* Br4 Cs2 I2 Re1 [I4/mmm, No. 139]: r2SCAN+rVV10 occupation n_5p per Cs atom 6.0, VBM-referenced center of mass of the occupied Cs 5p partial DOS -7.18 eV, occupation n_5d per Re atom 5.3, VBM-referenced center of mass of the occupied Re 5d partial DOS -2.62 eV, occupation n_5p per I atom 5.4, VBM-referenced center of mass of the occupied I 5p partial DOS -1.41 eV
* melt-quenched amorphous (TiO2)0.864(La2O3)0.136: r2SCAN+rVV10 (remark: a learned potential made the glass) electronic contribution to the dielectric constant 5.00, static dielectric constant 27.5
* Be4 Mg3 S3 Te4 [R3m, No. 160]: PET-OMat-S (machine-learned potential) (remark: without LO-TO splitting) ω_max(Γ) 599 1/cm
* R-3c Al2O3(01-12) on Pbca HfO2(001): r2SCAN+rVV10 interface separation energy 3.09 J/m^2, shortest interatomic distance across the interface 1.77 Å, interfacial dipole shift -1.19 eV
* Si1 Sn1 V2 Zr2 [P4mm, No. 99]: r2SCAN first-neighbor distance r(V–Si) 2.59 Å, first-neighbor distance r(V–Sn) 2.75 Å, first-neighbor distance r(Zr–Si) 2.79 Å
* Cs1 Pr1 Si1 Te4 [P21/m, No. 11]: r2SCAN+rVV10 hole effective mass along [010] 0.26 m₀, valence-band hole effective mass at an angle of 5° to a 3.0 m₀, mh* (5° from c*) 3.9 m₀
* melt-quenched amorphous Ga12As12Se47.1S28.9 (at.%): a learned potential ρ_mass 3.722 g/cm3, atomic number density 35.112 atoms/nm³, ⟨r⟩ 2.417
* Cd1 S4 Sb2(101) slab [C2/m, No. 12]: r2SCAN E_surf 0.19 J/m^2